Cs2CePa2Se6 in C2/m by r2SCAN+rVV10 -> distance to the convex hull 39 meV atom⁻¹, crystal binding energy relative to isolated atoms 5.00 eV per atom, DOS(E_F) 0.38 per eV per atom, bare linear specific-heat coefficient γ_b 9.9 mJ/(mol K²), density 5.53 g cm⁻³, formation energy with SOC -1.735 eV per atom
W3P in I-42m by DFT (r2SCAN) -> distance to the convex hull 104 meV atom⁻¹, crystal binding energy relative to isolated atoms 6.93 eV per atom, DOS(E_F) 0.57 per eV per atom, bare linear specific-heat coefficient γ_b 5.36 mJ/(mol K²), density 16.63 g cm⁻³, formation energy with SOC -0.086 eV per atom